First-principles data

Within r2SCAN+rVV10, BaThBr6 (Pmma, no. 51) is found to have a vibrational free energy at 50 K of 18 meV/atom, a vibrational free energy at 100 K of 10 meV/atom, a vibrational free energy at 200 K of -19 meV/atom, a vibrational free energy at 298 K of -60 meV/atom, a vibrational free energy at 600 K of -231 meV/atom and a vibrational free energy at 1000 K of -517 meV/atom. ZnP2N4 (R-3) was studied in DFT (r2SCAN), where its vibrational free energy at 50 K equals 107 meV/atom, its vibrational free energy at 100 K equals 107 meV/atom, its vibrational free energy at 200 K equals 102 meV/atom, its vibrational free energy at 298 K equals 93 meV/atom, its vibrational free energy at 600 K equals 36 meV/atom and its vibrational free energy at 1000 K equals -89 meV/atom. TaGe2 (P6222, no. 180) was studied in DFT (r2SCAN), where its vibrational free energy at 50 K equals 30 meV/atom, its vibrational free energy at 100 K equals 27 meV/atom, its vibrational free energy at 200 K equals 9 meV/atom, its vibrational free energy at 298 K equals -20 meV/atom, its vibrational free energy at 600 K equals -151 meV/atom and its vibrational free energy at 1000 K equals -385 meV/atom. Ca2V2O7(O2) (C2/c) was studied in DFT (r2SCAN), where its vibrational free energy at 50 K equals 70 meV/atom, its vibrational free energy at 100 K equals 67 meV/atom, its vibrational free energy at 200 K equals 54 meV/atom, its vibrational free energy at 298 K equals 34 meV/atom, its vibrational free energy at 600 K equals -65 meV/atom and its vibrational free energy at 1000 K equals -250 meV/atom.